Within r2SCAN, Ruddlesden-Popper Sr2TiO4 [I4/mmm] is found to have a mean phonon frequency (Sr) of 138 cm-1, a mean phonon frequency (Ti) of 317 cm-1 and a mean phonon frequency (O) of 376 cm-1.

Sr2PtH4 [I4/mmm] (-2% biaxial strain in the (001) plane) was studied in vdW-DF3-opt1, where its energy relative to the unstrained cell equals 3.952 meV/atom and its mean in-plane stress, positive in tension equals -2.163 GPa.

Within HSE03, Ba$_{2}$GeS$_{3}$ [C2/c] (on the lattice of Sr2GeS3) is found to have a calculated smallest direct gap of 2.432 eV and a median energy of the optical transitions of 5.492 eV.

ScGdO$_{3}$ [Pnma] was studied in r2SCAN, where its largest atomic moment equals 6.85 μB, its magnetisation equals 0.00 T and its lead of parallel spins over the best other order equals -2 meV per magnetic atom.

Ta$_{2}$CaO$_{6}$ [Pm$\bar{3}$] was studied in r2SCAN, where its energy above hull equals 87 meV/atom, its cohesive energy equals 7.10 eV/atom, its density equals 7.02 g/cm³ and its formation energy with spin-orbit coupling equals -3.200 eV/atom.

PaScAgS$_{4}$ [Imma] was studied in r2SCAN, where its largest spin moment within a sphere equals 0.90 μB and its best other order less best altermagnet equals -2.1 meV per magnetic atom.

In$_{4}$LaCa$_{3}$ [P4/mmm] was studied in r2SCAN, where its formation energy equals -0.60 eV/atom.

Cr(110) on Zr-ended SrZrO3(010) (orthorhombic perovskite structure) was studied in r2SCAN+rVV10 (remark: this method failed a lab check: a work of adhesion's change between two substrates), where its work of separation equals 1.70 J/m², its work of adhesion (at most twice the metal's surface energy) equals 1.70 J/m² and its contact angle equals 117 degrees.

Within r2SCAN+rVV10, C$_{14}$H$_{11}$F$_{6}$N$_{2}$OP [P$\bar{1}$] is found to have a calculated band gap of 2.27 eV.

Within PET-OMat-S (machine-learned potential), Ag substituting for In in WIr2In [P4/mmm] (1 in 8) is found to have a substitution energy of -0.03 eV.

Ba2CoB6O12 [R-3] was studied in r2SCAN+U (remark: without LO-TO splitting), where its highest zone-center phonon frequency equals 1542 cm-1.

Within r2SCAN+rVV10, AgTlTe [Pnma] is found to have an elastic constant (C11) of 51.6 GPa, an elastic constant (C12) of 35.7 GPa, an elastic constant (C13) of 39.7 GPa, an elastic constant (C22) of 64.0 GPa, an elastic constant (C23) of 41.2 GPa and an elastic constant (C33) of 50.2 GPa.

Within r2SCAN, AuPt$_{4}$Sr$_{2}$As$_{3}$ [P$\bar{4}$m2] is found to have a colour CIELAB (L*) of 77, a colour CIELAB (a*) of -5, a colour CIELAB (b*) of 6 and a colour CIELAB (C*) of 8.

Within r2SCAN+SOC, BaAl2Sb2O7 [R32] is found to have a valence spin splitting of 0.00 meV and a conduction spin splitting of 9 meV.

Within r2SCAN+rVV10, Bi(0001) in contact with GaPO$_{4}$(01$\bar{1}$2) is found to have a spacing of 2.07 Å.

Within HSE06+SOC, holes in CdHgS$_{2}$ [Pna2$_{1}$] is found to have a Seebeck coefficient at 900 K (doping 1e+18 per cm³) of 713 μV/K, a Seebeck coefficient at 900 K (doping 1e+19 per cm³) of 516 μV/K, a Seebeck coefficient at 900 K (doping 1e+20 per cm³) of 320 μV/K and a Seebeck coefficient at 900 K (doping 1e+21 per cm³) of 139 μV/K.

Within PET-OMat-S (machine-learned potential), Mn substituting for Ni in Nb3NiS6 [P6322] (1 in 4) is found to have a substitution energy of -0.86 eV.

Within HSE06, a neutral vacant zinc site (site 3 of 3) in Zn$_{9}$Ag$_{2}$Ca [C2/m] (36-atom cell) (remark: doubtful: a label or description may not fit the structure that was computed) is found to have a density of states within about 0.4 eV of the Fermi level of 0.221 states/eV per atom.

NpOAt [P4/nmm] was studied in r2SCAN+rVV10, where its electrons per atom (filled shells, At 6p) equals 5.2 and its band centre from the valence band top (filled shells, At 6p) equals -3.19 eV.

Within PBEsol, a gold-on-palladium substitution (site 1 of 3) in CuPd$_{3}$Ba$_{4}$ [Pmm2] (1 in 12) is found to have a density of states within about 0.4 eV of the Fermi level of 0.522 states/eV per atom.

Holes in Sn$_{3}$SeS$_{2}$ [P$\bar{3}$m1] was studied in r2SCAN+SOC (remark: The undoped crystal's own electrons and holes change the coefficient by 10 μV/K or more up to 10¹⁹ per cm³ at 300 K, up to 10²⁰ at 600 K and up to 10²⁰ at 900 K, and the second set's often at heavier doping and lower temperature too. Those values, of which some even have their sign reversed, hang on the gap, and on giving electrons and holes the same relaxation time. r2SCAN usually makes a gap too narrow. HSE06 gives these bands a gap of 0.16 eV), where its Seebeck coefficient at 600 K (doping 1e+18 per cm³) equals -26 μV/K, its Seebeck coefficient at 600 K (doping 1e+19 per cm³) equals 45 μV/K, its Seebeck coefficient at 600 K (doping 1e+20 per cm³) equals 148 μV/K and its Seebeck coefficient at 600 K (doping 1e+21 per cm³) equals 73 μV/K.

Within r2SCAN, LiCuF5 [C2/c] is found to have a hole mass (along [101]) of 0.24 m_e, a hole mass (along [10−1]) of 30 m_e and a hole mass (along b) of 37 m_e.

RhTeCl [C2/m] (at 600 K) was studied in r2SCAN+rVV10, where its median speed (heat carriers along the worst direction) equals 0.76 km/s and its median lifetime (heat carriers along the worst direction) equals 15 ps.

Within PBEsol, Hg$_{2}$CdMgS$_{4}$ [Cm] is found to have a lowest optical phonon at the zone centre (negative if imaginary) of 26.52 cm⁻¹.

PtRuCa$_{2}$N [P4/mmm] was studied in r2SCAN, where its unscreened plasma energy of free electrons equals 6.18 eV, its least unscreened plasma energy over polarisations equals 5.77 eV, its lowest plasmon equals 11.91 eV, its plasmonic quality −ε1/ε2 at 633 nm equals 1.4, its sunlight absorbed by an opaque piece equals 29 % and its daylight through a 10 nm film equals 47 %.

Na$_{3}$SbO$_{4}$ [P2/c] was studied in DD-r2SCANH with spin-orbit coupling, where its calculated band gap equals 6.06 eV.

FeTi$_{5}$Sb$_{2}$ [I4/mcm] was studied in r2SCAN, where its states at the Fermi level equals 0.92 per eV per atom.

LaMg4Ir [Pmma] was studied in r2SCAN, where its width of hyperbolic range equals 0.00 eV and its mean interband ε2 from 800 to 2500 nm equals 41.

NiV11O18 [P1] was studied in r2SCAN+U, where its states at the Fermi level equals 0.23 per eV per atom.

Zn$_{5}$CdS$_{5}$Se [P3m1] was studied in PET-OMAD-S (machine-learned potential) (remark: without LO-TO splitting), where its highest zone-center phonon frequency equals 345 cm-1.

Within PBEsol, SnPd (10$\bar{1}$0) [P6$_{3}$/mmc] (14.1 Å film) is found to have a density of states within about 0.2 eV of the Fermi level of 0.530 states/eV per atom.

Within HSE06, PuNaO$_{3}$ [Pnma] is found to have a calculated band gap of 1.94 eV.